First-principles data

According to r2SCAN+U, BaSrCeCrO6 [P1, No. 1] has a cell volume of 140.3 Å³ and a number of formula units Z of 1. At the DFT (r2SCAN) level, Hf2GeSiO8 [I-4] shows a cell volume (24 atoms) of 238.8 Å³ and a volume per atom of 9.948 Å³.